Simulation summary

Task: estimate the r²SCAN+U result for Al$_{3}$MnLi$_{3}$O$_{7}$ (Cm).
Answer: volume of the conventional unit cell (28 atoms) 236.6 Å³

Task: estimate the PBEsol result for La2Pd6Al (R-3m).
Answer: volume of the conventional unit cell (hexagonal axes) 500.3 Å³ and number of atoms in the cell 27

Q: What does MACE-MPA-0 (machine-learned potential) give for Pt$_{2}$HfB$_{2}$ (I4/mmm)?
A: The volume of the conventional unit cell (10 atoms) is 124.4 Å³ and the volume per atom is 12.44 Å³.

Task: estimate the HSE06 result for Al$_{2}$Ga$_{4}$O$_{7}$ (Cmc2$_{1}$).
Answer: volume of the conventional unit cell 727.5 Å³ and number of atoms in the cell 52

Q: What does AM05+U give for Ni₂AsBr (P-4m2)?
A: The volume of the conventional unit cell (4 atoms) is 70.35 Å³ and the volume per atom is 17.59 Å³.

Task: estimate the PBEsol result for ZrPb$_{2}$GeO$_{6}$ (Amm2).
Answer: volume of the conventional unit cell (Z = 2) 269.6 Å³

Q: What does r2SCAN give for Ca2MoTc2O12 (C2/c)?
A: The volume of the conventional unit cell is 969.0 Å³, the number of atoms in the cell is 68 and the volume per atom is 14.25 Å³.

Task: estimate the r2SCAN result for CrNi$_{2}$Se$_{4}$ (Imma).
Answer: volume of the conventional unit cell (28 atoms) 523.9 Å³